First-principles data

## amorphous Ca40Al37Si23 oxide
r2SCAN+rVV10 results
remark: a learned potential made the glass
ρ: 2.91 g/cm3